- CdSiN2 (P-6m2): DFT (LDA) volume of the unit cell 54.37 Å³, number of atoms in the cell 4
- AuAgSiSSe2 (P2_1): PET-MAD-S 1.6+D3(BJ) (machine-learned potential) (remark: doubtful: it relaxed to a cell whose proportions differ from the given one's by over 8%) cell volume (Z = 2) 288.3 Å³
- V4CN3 (Pmmm): MACE-MPA-0 (machine-learned potential) unit cell volume 69.51 Å³, number of atoms in the cell 8
- cubic spinel Ge3N4: DFT-PBE conventional cell volume 574.6 Å³, number of atoms in the cell 56, volume per atom 10.26 Å³
- ordered Ge0.5Si0.5O2 (I4_1md): MACE-MPA-0 (machine-learned potential) unit cell volume 213.1 Å³, number of atoms in the cell 24
- AgLaTiO4 (I4mm): DFT-PBEsol conventional cell volume 179.1 Å³, number of atoms in the cell 14
- Zn3PbSe4 (P-43m): TM unit cell volume 208.7 Å³, number of atoms in the cell 8, volume per atom 26.09 Å³
- AlNaS2 (C2/c): PET-OMat-S (machine-learned potential) volume of the conventional unit cell 369.8 Å³, number of atoms in the cell 16
- InAgK2Cl6 (Fm-3m): DFT (LDA) volume of the conventional unit cell 1025 Å³, number of formula units Z 4
- LaLiCs2Sb2 (P-4m2): DFT (r2SCAN) unit cell volume (Z = 1) 250.9 Å³, volume per atom 41.82 Å³
- MoTa2 (P4/mmm): DFT (r2SCAN) conventional cell volume (Z = 2) 102.7 Å³
- Pd3La7 (P6_3mc): DFT (r2SCAN) cell volume V (Z = 2) 616.8 Å³
- CdNaSe (P-1): r²SCAN+rVV10 volume of the conventional unit cell 146.4 Å³, number of atoms in the cell 6, volume per atom 24.40 Å³
- HfTa3Ti6Ir2 (R3m): DFT (r2SCAN) unit-cell volume (hexagonal axes, 36 atoms) 611.1 Å³, volume per atom 16.98 Å³
- In2TeN (P4/mmm): MS-B86bl cell volume V (Z = 1) 89.82 Å³, volume per atom 22.45 Å³
- Nb8Si (P4/mmm): DFT (r2SCAN) unit cell volume 632.5 Å³, number of formula units Z 4
- C18H22P2O4 (P-1): rVV10 cell volume (46 atoms) 447.7 Å³
- CsBTeS (Immm): r²SCAN+rVV10 unit cell volume 560.6 Å³, number of atoms in the cell 16, volume per atom 35.04 Å³
- Janus PtSSe (P3m1): PBE+D3(BJ) cell volume V 55.13 Å³, number of atoms in the cell 3
- InLaFr2I6 (Fm-3m): PET-MAD-S 1.6 (machine-learned potential) conventional cell volume 2167 Å³, number of formula units Z 4
- anti-ReO3 Cu3N: AM05 cell volume V (4 atoms) 53.70 Å³, volume per atom 13.42 Å³
- Pt3S2Se4 (P3m1): PBE+D3(BJ) cell volume V (Z = 1) 169.9 Å³
- Sr2AlNbO6 (Fm-3m): HSEsol unit-cell volume 459.2 Å³, number of atoms in the cell 40
- HgS (R3m): Stillinger-Weber (force field) volume of the unit cell (hexagonal axes) 753.8 Å³, number of formula units Z 15